DFT results

- V2Nb3MoC4 (P3m1, #156): DFT-PBEsol volume 11.9 Å3/atom